DFT results

## tetragonal Mo2IrZn in P4/mmm
SevenNet-0 (machine-learned potential) results
shear modulus (Hill average): 46.75 GPa
Young's modulus (Hill average): 132.1 GPa
elastic constant C11: 303.3 GPa
elastic constant C12: 288.3 GPa
elastic constant C13: 185.5 GPa
elastic constant C33: 355.6 GPa

## cotunnite-type europium(II) chloride(001) surface, Cl termination above Eu, Cl and Cl, from the bulk band edges
hybrid DFT (HSE06) results
surface ionization energy: 4.66 eV